We ran r2SCAN on BePO3F (R3) and found that its volume of the conventional unit cell (hexagonal axes, Z = 9) is 942.3 Å³ and its volume per atom is 17.45 Å³.
When Al4GeO8 (C2/m) is calculated with PBE0, the volume of the conventional unit cell is 256.4 Å³, the number of formula units Z is 2 and the volume per atom is 9.860 Å³.
When gamma-GaSe (R3m) is calculated with LDA, the volume of the conventional unit cell (hexagonal axes) is 281.9 Å³ and the number of formula units Z is 6.
We ran PBEsol on Ca4Nb2O9 (P63/m, #176) and found that its volume of the conventional unit cell is 409.9 Å³ and its number of formula units Z is 2.
When Zn2HfGeO6 (R3, #146) is calculated with MACE-MPA-0+D3(BJ) (machine-learned potential), the volume of the conventional unit cell (hexagonal axes) is 321.1 Å³ and the number of formula units Z is 3.
When Sb2Te3 (Pnma, #62) is calculated with PBE+D3(BJ), the volume of the conventional unit cell (20 atoms) is 633.7 Å³.
We ran AM05 on ordered KTa0.5Nb0.5O3 (P4/mmm, #123) and found that its volume of the conventional unit cell is 126.9 Å³ and its number of atoms in the cell is 10.
When HfPt2O6 (P-31m, #162) is calculated with SevenNet-0 (machine-learned potential), the volume of the conventional unit cell is 104.9 Å³, the number of atoms in the cell is 9 and the volume per atom is 11.65 Å³.